Computed values

Within r²SCAN, Ga₂Rh₃Mg [P6/mmm, hexagonal] is found to have a plasma energy of 5.11 eV, a root-mean-square Fermi velocity of 5.39 ×10⁵ m/s, an electrical resistivity times electron MFP of 12.2 ×10⁻¹⁶ Ω m², a minimum unscreened plasma frequency of 3.26 eV, a maximum plasma frequency of 7.56 eV and a ρλ along the most favorable axis of 5.91 ×10⁻¹⁶ Ω m².

N on O's site in Ba2InGaO5 [Imma] (site 4c at 0.25 0.25 0.25) was studied in r2SCAN with HSE06 band edges, where its emission FWHM at 300 K for electron capture in charge state 0 equals 0.59 eV.